First-principles data

AgI(110) on an InP(110) substrate / r²SCAN+rVV10 / W$_{sep}$: 0.645 J/m^2 / closest atomic contact across the interface: 2.38 Å / interface dipole: 0.388 eV
Ca(001) deposited on Ta$_2$C(0001) (anti-CdI2 type) / r²SCAN+rVV10 / W$_{sep}$: 2.07 J/m^2 / work of adhesion (capped at twice the metal surface energy): 1.10 J/m^2 / θ$_c$: 0 deg / interface spacing: 2.82 Å
P63/mmc PdTe(10-11) on P63/mmc Ru(10-10), fit 2 / r²SCAN+rVV10 / W$_{sep}$: 2.90 J/m^2 / closest atomic contact across the interface: 2.58 Å / ΔΦ (film relative to the substrate): 0.0413 eV
K$_2$PdCl$_6$(100) on a CaO(100) substrate / r²SCAN+rVV10 / W$_{sep}$: 0.42 J/m^2 / closest atomic contact across the interface: 2.69 Å / interface dipole: 0.36 eV
P42/mnm ZnF2(110) on F-43m SiC(110) / r²SCAN+rVV10 / W$_{sep}$: 1.60 J/m^2 / closest atomic contact across the interface: 1.64 Å / interface dipole: -0.455 eV
Al(110) on a RuO$_2$(110) substrate, coincidence cell 3 / r²SCAN+rVV10 / W$_{sep}$: 3.17 J/m^2 / closest atomic contact across the interface: 1.74 Å / ΔΦ (film relative to the substrate): -1.35 eV
MgH$_2$(110) on a ZnSe$_2$(110) substrate, coincidence cell 2 / r²SCAN+rVV10 / W$_{sep}$: 0.974 J/m^2 / closest atomic contact across the interface: 1.48 Å / interface dipole: -0.542 eV
VRh$_3$(100) on a CuInTe$_2$(001) substrate / r²SCAN+rVV10 (remark: this method failed a lab check: work of separation) / W$_{sep}$: 2.82 J/m^2
SrMg$_2$Bi$_2$(0001) on a Ge(111) substrate / r²SCAN+rVV10 / W$_{sep}$: 1.15 J/m^2 / closest atomic contact across the interface: 2.67 Å / interface dipole: -1.50 eV
Fm-3m BaS(100) on R-3m Ba2NF(10-14) / r²SCAN+rVV10 / W$_{sep}$: 0.411 J/m^2 / closest atomic contact across the interface: 2.77 Å / interface dipole: 0.388 eV
Pbcn Mo2C(010) on P42/mnm ZnSb2O6(101) / r²SCAN+rVV10 (remark: this method failed a lab check: work of separation) / W$_{sep}$: 3.19 J/m^2
YNiBi(110) on an AlSb(110) substrate / r²SCAN+rVV10 / W$_{sep}$: 1.79 J/m^2 / closest atomic contact across the interface: 2.62 Å / interface dipole: -0.31 eV
Fm-3m LiBr(100) on Fm-3m BaTe(100) / r²SCAN+rVV10 / W$_{sep}$: 0.299 J/m^2 / closest atomic contact across the interface: 2.88 Å / interface dipole: 0.627 eV
Pa-3 MgTe2(110) on F-43m GaAs(110) / r²SCAN+rVV10 / W$_{sep}$: 0.72 J/m^2 / closest atomic contact across the interface: 2.68 Å / interface dipole: -0.12 eV
BaWO$_4$(101) on a Pb$_2$O$_3$(10$\bar{2}$) substrate / r²SCAN+rVV10 / W$_{sep}$: 0.768 J/m^2 / closest atomic contact across the interface: 2.40 Å / interface dipole: -0.846 eV
CaF$_2$(110) on a BiOCl(001) substrate, coincidence cell 2 / r²SCAN+rVV10 / W$_{sep}$: 0.228 J/m^2 / closest atomic contact across the interface: 2.96 Å / interface dipole: -0.00126 eV